Computed values

Compound & Symmetry & Theory & Result \\
\hline
LiY3MgAs4 & R3m, #160 & r2SCAN+rVV10 & conventional cell volume (hexagonal axes) 613.7 Å³; number of formula units Z 3; volume per atom 22.73 Å³ \\
CsBeBN2 & Cm, #8 & r2SCAN+rVV10 & unit cell volume (Z = 8) 572.4 Å³; volume per atom 14.31 Å³ \\